DFT results

compound  symmetry  method  reflectivity (450 nm) [%]  reflectivity (550 nm) [%]  reflectivity (633 nm) [%]  reflectivity (650 nm) [%]
Ti5ZnBi3  No. 193  r²SCAN  41  48  49  49
TiW  No. 11  r²SCAN  51  51  52  53
Mg4BiSbN  No. 63  r²SCAN  35  28  21  20
YbNi4P2  P42/mnm  r²SCAN  45  51  54  55
Li5Pd6Sn  No. 65  r²SCAN  57  62  65  65
Ca5MgZn4  P4/mmm  r²SCAN  57  56  59  58
Sr2CuZn6Al  No. 166  r²SCAN  62  65  64  64
Y6Ru5Au  No. 71  r²SCAN  39  44  54  57
Ca2MgZn  No. 63  r²SCAN  64  69  73  74
Ni2RhSe6  C2/m  r²SCAN+rVV10  53  55  61  61
PrNiGe2  No. 63  r²SCAN  47  46  48  49
CaYPd4  No. 216  r²SCAN  52  53  57  58
LaTaN2  No. 166  r²SCAN  29  70  78  78
MgZrBi  No. 129  r²SCAN  52  48  48  48
YPdIn5  No. 123  r²SCAN  60  67  66  65
CaPdSi  No. 198  r²SCAN  55  52  53  53
BaIrPdIn2  No. 129  r²SCAN  52  59  59  59
Pt4Zn4Ga3  No. 71  r²SCAN  49  50  55  56
Ti2MoNi  No. 123  r²SCAN  58  66  59  58
YNiSi  No. 109  r²SCAN  40  60  62  62
Mn3Pd4Sn  No. 139  r²SCAN  54  55  55  56
PtAg8Au2  Immm  r²SCAN  58  68  72  74
La4Co3Ga16  No. 123  r²SCAN  61  60  61  61
Ca3MnAl3Si2  P-62m  r²SCAN  51  53  48  47